Computed values

- Fr4Mg2Se3S (Cm): HSE06 conventional cell volume 765.4 Å³, number of formula units Z 2
- LiZn₂ScO₄ (I4̄, tetragonal): HSE06 conventional cell volume 194.2 Å³, number of atoms in the cell 16, volume per atom 12.14 Å³
- BPTeSe₃ (P1, triclinic): r2SCAN+rVV10 conventional cell volume 160.0 Å³, number of atoms in the cell 6
- AgAuCuGa₂ (Fmm2, orthorhombic): PET-OMat-S (machine-learned potential) conventional cell volume 328.2 Å³, number of atoms in the cell 20, volume per atom 16.41 Å³
- PtAgCu₃ (R3m, rhombohedral): PET-OMAD-S (machine-learned potential) conventional cell volume (hexagonal axes, 15 atoms) 200.2 Å³
- Ca₆InSbO₂ (Fm3̄m, cubic): r²SCAN conventional cell volume (Z = 4) 896.8 Å³
- wurtzite-stannite Cu₂CdSiS₄: r²SCAN conventional cell volume (16 atoms) 305.9 Å³
- TaPd₂Au (Fmmm, orthorhombic): SevenNet-0 (machine-learned potential) conventional cell volume 260.1 Å³, number of atoms in the cell 16, volume per atom 16.26 Å³
- rock-salt MgTe: PBEsol (remark: doubtful: two programs disagree under PBEsol) conventional cell volume (8 atoms) 205.5 Å³, volume per atom 25.69 Å³
- Cs₂TlInF₆ (Fm3̄m, cubic): r²SCAN conventional cell volume 845.7 Å³, number of formula units Z 4
- LuCo2As2 (I4/mmm): WC conventional cell volume 150.4 Å³, number of formula units Z 2
- As2Te2S (R-3m): r2SCAN+rVV10 conventional cell volume (hexagonal axes, 15 atoms) 384.4 Å³